PdCo5Fe4 (space group Cmmm)
functional: DFT (PBEsol)
unit-cell volume: 229.2 Å³
number of atoms in the cell: 20

SrFeIrP2 (space group I-4m2)
functional: DFT (r2SCAN)
unit-cell volume: 176.9 Å³
number of atoms in the cell: 10

InSnPSe (space group P3m1)
functional: rev-vdW-DF2
unit-cell volume: 111.9 Å³
number of formula units Z: 1
volume per atom: 27.98 Å³

cubic perovskite NbSrO3 (space group Pm-3m)
functional: DFT (PBEsol)
unit-cell volume: 64.93 Å³
number of formula units Z: 1

In2Fe3Y12 (space group I4/mmm)
functional: DFT (r2SCAN)
unit-cell volume (34 atoms): 938.4 Å³

In3MgBa (space group I4mm)
functional: PET-OMAD-S (machine-learned potential)
unit-cell volume (Z = 2): 286.6 Å³
volume per atom: 28.66 Å³

GaIn3Y8O2 (space group Pm)
functional: SevenNet-l3i5 (machine-learned potential)
unit-cell volume: 369.7 Å³
number of atoms in the cell: 14

Pt7TiSi2 (space group I4/mmm)
functional: DFT (r2SCAN)
unit-cell volume: 305.6 Å³
number of atoms in the cell: 20